DFT results

According to DFT (r2SCAN), europium-151 Mössbauer spectra of tetragonal Eu-Pb compound Eu₅Pb₃ (I4/mcm) has a mean IS (vs. EuF₃) of -8.4 mm/s.
At the DFT (r2SCAN) level, the 151Eu Mössbauer spectrum of Eu2RhIrSn4 (Amm2) shows a mean IS (vs. EuF₃) of -8.9 mm/s.